LiBa4Np3O12 (space group R-3) was studied in r2SCAN+U, where its net magnetization equals 0.21 T.

Mn17Fe12 (space group I-43m) was studied in r²SCAN, where its net magnetization equals 0.18 T and its spin polarization of the density of states at the Fermi level equals -5 %.